Simulation summary

Formula & Space group & Theory & Result \\
\hline
Cu2ZnGaTe4 & I-42m & r²SCAN+rVV10 & cell volume (Z = 2) 424.5 Å³ \\
BCSc & Cmcm & r²SCAN+rVV10 & unit cell volume 128.8 Å³; number of formula units Z 4 \\
CuS$_6$ScTi$_2$ & I4$_1$/amd & r2SCAN & cell volume 1545 Å³; number of atoms in the cell 80; volume per atom 19.31 Å³ \\
Nb$_7$W & I4/mmm & PBEsol & unit-cell volume 275.6 Å³; number of atoms in the cell 16 \\